DFT results

formula & symmetry & functional & remark & magnetic moment [μB/formula unit] \\
\hline
chromium monocarbide (CrC) & Fm-3m, #225 & r2SCAN+rVV10 & other calculations of this phase find no net moment & 1.85 \\
NiFeV4O12 & C2/m & r²SCAN & - & 0.00 \\
Ag2Cr2S6Sb & C2/m, #12 & r²SCAN & other calculations of this phase find no net moment & 5.00 \\
U3Si & Pmmn & GGA-PBE & - & 0.00 \\
antiperovskite HgMn3N & - & HSE & not the ground state & 12.10 \\
yttrium metaborate (YB3O6) & Ibam, #72 & r²SCAN & - & 0.00 \\
GdO6Sc3 & P21/m, #11 & r²SCAN & - & 0.00 \\
Y3ZrN4 & Pm-3m & r²SCAN & - & 0.00 \\
Np3O12PtRb2 & R-3m, #166 & r²SCAN & - & 1.00 \\
IrO6Y3 & R-3, #148 & HSE & - & 0.00 \\
WMn & Cmm2 & r²SCAN & another spin order may be lower & 1.68 \\
K2MgSe4Sn & I-42m, #121 & HSEsol & - & 0.00 \\
B2MoRe2 & P4/mbm, #127 & r²SCAN & - & 0.00 \\
AsNi6 & R-3, #148 & GGA-PBE & - & 1.01 \\
CaMgSeTe & R3m, #160 & r2SCAN+rVV10 & - & 0.00 \\
Cu16O7 & I-43m, #217 & r²SCAN & - & 0.00 \\
Am2O9Th3 & I-4m2, #119 & r²SCAN & - & 12.00 \\
Co3TeO5 & P-1 & r2SCAN+U+rVV10 & - & 0.00 \\
Ni2Y & P6/mmm, #191 & DFT-LDA & - & 0.00 \\
C2Hf3O & P-3m1, #164 & r²SCAN & - & 0.00 \\
cobalt chloride (CoCl2) & Fm-3m, #225 & MS2 & not the ground state & 3.0 \\
STe2 & C2, #5 & r²SCAN & - & 0.00 \\
IrSeBr & P63mc & r2SCAN+D4 & - & 0.00 \\
Nb3Be3B & Imm2 & r²SCAN & - & 0.00 \\